At the r2SCAN+rVV10 level, amorphous Si53C30H10N7 at 2.502 g/cm³ (remark: a learned potential made the glass) shows a pressure of -4.5 GPa. According to DFT-PBEsol, F substituting for N in pyrite-type palladium pernitride (1 in 32) (remark: doubtful) has a substitution energy of 0.3 eV. According to DFT-r2SCAN, NaAlSiO4 (space group P213) has an electric field gradient V_zz at Na of 2.45 ×10²¹ V/m², a Na quadrupolar asymmetry parameter η_Q of 0.00, a magnitude of the Na quadrupole coupling constant of 6.16 MHz, a maximum sodium nuclear quadrupole resonance (NQR) frequency of 3.08 MHz, an electric field gradient V_zz at Al of -0.48 ×10²¹ V/m² and an Al quadrupolar asymmetry parameter η_Q of 0.00. At the DFT-r2SCAN level, orthorhombic Al₃TbSrO₇ (space group Cmm2) (remark: 4f levels left out) shows a calculated minimum direct energy gap of 5.14 eV. According to r2SCAN + spin-orbit coupling, monoclinic Zn₂Si₂As₃P (space group C2) has an intrinsic conductivity normalised by the scattering time τ along the axis of highest σ at 900 K of 0.0017 ×10¹⁸ per Ω m s, an undoped electrical conductivity normalised by relaxation time τ (second principal axis, 900 K) of 0.0016 ×10¹⁸ per Ω m s and an intrinsic conductivity per relaxation time σ/τ at 900 K along the least conductive axis of 0.0015 ×10¹⁸ per Ω m s. According to r2SCAN+rVV10, orthorhombic ScZnBa₂Se₅ (space group Cmc2₁) has a 5p-projected electron count per Ba site in the occupied bands of 6.0, a band center ε_5p − E_F of occupied Ba states of -11.92 eV, a 3d-projected electron count per Zn site in the occupied bands of 10, a band center ε_3d − E_F of occupied Zn states of -6.23 eV, a 3d-projected electron count per Sc site in the occupied bands of 1.6 and a 4p-projected electron count per Se site in the occupied bands of 5.0. At the DFT-r2SCAN level, α-hafnium shows a thermal pressure slope ∂P_th/∂T along a at 300 K of 2.0 MPa/K, a temperature derivative of thermal pressure in the b direction at 300 K of 2.0 MPa/K and a c-axis thermal pressure coefficient at 300 K of 2.3 MPa/K. According to DFT-HSE06, a N–Ca defect pair (N(O)–Ca(Y)) in cubic yttrium oxide has a net magnetic moment of the defect with charge +3 of 1 Bohr magnetons, a net magnetic moment of the defect with charge +2 of 2 Bohr magnetons, a net magnetic moment of the defect with charge +1 of 1 Bohr magnetons, a net magnetic moment of the defect with charge -1 of 1 Bohr magnetons and a net magnetic moment of the defect with charge -2 of 0 Bohr magnetons. According to DFT-r2SCAN, tetragonal ZrBaN₂ (space group P4/nmm) has a root-mean-square displacement of Ba along one axis at 298 K of 0.095 Å, a root-mean-square displacement of Zr along one axis at 298 K of 0.063 Å and a root-mean-square displacement of N along one axis at 298 K of 0.095 Å. According to MGGAC, trigonal CoPbLiH₆ (space group P3m1) has a calculated minimum direct band gap of 2.487 eV. According to DFT-r2SCAN, orthorhombic Cu₂Nb (space group Cmcm) (on the lattice of VCu2) has a density of electronic states g(E) within roughly 0.4 eV on either side of the Fermi level of 0.570 states/eV per atom. According to DFT-r2SCAN, orthorhombic ordered Ta₁.₅Nb₀.₅Co (space group Fmm2) has an atomic volume of 15 A^3/atom. At the DFT-PBEsol level, FeAl (space group R-3m) (remark: not the ground state) shows a density ρ of 5.446 g cm⁻³, a mean distance to the closest neighbouring atom of 2.558 Å, an a of 2.673 Å, a lattice parameter c of 12.24 Å and a minimum distance from Fe to any other atom of 2.558 Å. Measurements on FeAl (Pm-3m) find a density of 5.6 g/cm³. According to r2SCAN + spin-orbit coupling, orthorhombic PtTaTe₅ (space group Cmcm) (remark: The undoped crystal's own electrons and holes change the coefficient by 10 μV/K or more up to 10²¹ per cm³ at 300 K, up to 10²¹ at 600 K and up to 10²¹ at 900 K, and the second set's often at heavier doping and lower temperature too. Those values, of which some even have their sign reversed, hang on the overlap, and on giving electrons and holes the same relaxation time. r2SCAN can close a real gap) has a c-axis Seebeck coefficient α_c (undoped, T = 300 K) of -1 uV/K, a c-axis Seebeck coefficient α_c (undoped, T = 600 K) of -6 uV/K and a c-axis Seebeck coefficient α_c (undoped, T = 900 K) of -13 uV/K. At the DFT-r2SCAN level, hexagonal Ta₃CaS₆ (space group P6₃/mcm) shows a hyperbolic spectral bandwidth Δ(ħω) of 0.27 eV and an absorptive part ε_2 of the interband dielectric function averaged from 800 to 2500 nm of 0.04. According to r2SCAN+rVV10, Nowotny–Juza CdLiP has a magnetic moment per atom of 0.0 μB/atom. According to DFT-r2SCAN, ScRuZn4 (space group F-43m) has a C11 of 243 GPa, a C12 of 83.9 GPa and a C44 of 81.2 GPa. At the PBEsol + spin-orbit coupling level, Hf2Ni (space group I4/mcm) shows a bulk resistivity at room temperature of 160 uOhm cm. At the r2SCAN+rVV10 level, orthorhombic Ta₂InTe₄ (space group Imm2) shows an In 5s projected DOS at the Fermi level (states/eV per In atom) of 0.050, an In 5p projected DOS at the Fermi level (states/eV per In atom) of 0.11, a Ta 5d projected DOS at the Fermi level (states/eV per Ta atom) of 1.26, a Te 5s projected DOS at the Fermi level (states/eV per Te atom) of 0.012 and a Te 5p projected DOS at the Fermi level (states/eV per Te atom) of 0.12. According to PBEsol+DMFT, MnGaAl (space group P42/mmc) has a maximum dynamically screened moment of a d shell in the paramagnetic state of 1.421 Bohr magnetons, a max. instantaneous d moment of 2.342 Bohr magnetons and an effective mass enhancement of 3.107. According to DFT-r2SCAN, U2Pd2Sn (space group P4/mbm) has a ⟨q_Bader⟩(U) of 1.45 e, a ⟨q_Bader⟩(Pd) of -1.16 e and a ⟨q_Bader⟩(Sn) of -0.58 e. According to DFT-r2SCAN, rhombohedral Sn₃CoAg₂Se₈ (space group R3̄m) has an E_f of -0.4 eV/atom. At the DFT-PBEsol level, rhombohedral Al₄Fe₂Mn (space group R3̄m) (at 10 GPa) (remark: doubtful) shows an a of 4.063 Å, a lattice parameter c of 18.12 Å, a density ρ of 5.280 g cm⁻³, a mean distance to the closest neighbouring atom of 2.382 Å, a shortest bond length from Mn to its first coordination sphere of 2.451 Å and a longest center-to-vertex distance in the Mn coordination polyhedron of 2.646 Å. At the DFT-r2SCAN level, orthorhombic Sn₅In₆Mg (space group Cmmm) shows a (ρλ)_max (worst transport axis) of 10.1 ×10⁻¹⁶ Ω m². At the HSE06 + spin-orbit coupling level, electrons in monoclinic Zn₄P₆S₁₈ (space group C2/m) shows a peak τ-scaled power factor σS²/τ at 300 K of 6.8 ×10¹⁰ W/(m K² s), a peak τ-scaled power factor σS²/τ at 600 K of 7.0 ×10¹⁰ W/(m K² s) and a peak τ-scaled power factor σS²/τ at 900 K of 5.9 ×10¹⁰ W/(m K² s). At the DFT-HSE06 level, a F–Sn defect pair (Fᵢ–Sn(Si)) in silicon shows a (1-/1+) CTL above the VBM of 0.71 eV and a (1-/1+) CTL below the CBM of 0.44 eV. According to DFT-r2SCAN, CrB-type tantalum monoboride has a magnetic moment per atom of 0.0 μB/atom. At the DFT-r2SCAN level, orthorhombic ScY (space group Pnma) shows a ⟨q_Bader⟩(Y) of 0.46 e and a ⟨q_Bader⟩(Sc) of -0.46 e. According to PBEsol+DMFT, tetragonal NiAu₂Sr₂O₂Se₂ (space group I4/mmm) (on the lattice of Sr2Ag2NiO2Se2) has a maximum dynamically screened moment of a d shell in the paramagnetic state of 1.806 Bohr magnetons and a max. instantaneous d moment of 1.864 Bohr magnetons. At the DFT-r2SCAN level, Mn7As8 (space group Fm-3m) shows a magnetic moment per atom of 1.7 μB/atom. At the DFT-PBEsol level, an orthorhombic AlGa₂Hf₂(100) slab (space group Fdd2) (11.6 Å film) shows a specific surface energy of 1.9 J/m². According to DFT-r2SCAN, rhombohedral Sn₄Mg₃ (space group R3̄m) has a shortest Mg–Sn bond length of 2.98 Å.